Computed values

Task: estimate the MACE-MPA-0 (machine-learned potential) result for Mg8Au3Sn2 (Cmmm).
Answer: cell volume V 597.4 Å³ and number of atoms in the cell 26

Q: What does r²SCAN give for hexagonal CrSi<sub>2</sub>?
A: The cell volume V (Z = 3) is 104.0 Å³ and the volume per atom is 11.55 Å³.